Calculated properties

When CaCu2O2 (I4_1/amd) is calculated with DFT (r2SCAN), the unit cell volume (20 atoms) is 262.3 Å³ and the volume per atom is 13.11 Å³.

We ran DFT (PBE) on AlCuNi4Se8 (F-43m) and found that its unit cell volume (Z = 4) is 1075 Å³.